ZnCo3F8 (space group C222, no. 21)
functional: DFT-HSE06
max. abs. magnetic moment per Co atom (within atomic spheres): 2.67 μB

MgB9N (space group R-3m, no. 166)
functional: DFT-HSE06
calculated direct gap Eg^dir: 2.43 eV